C$_8$H$_5$ClN$_2$O$_2$ (P2$_1$/c, #14) was studied in r2SCAN+rVV10, where its calculated energy band gap equals 2.2 eV.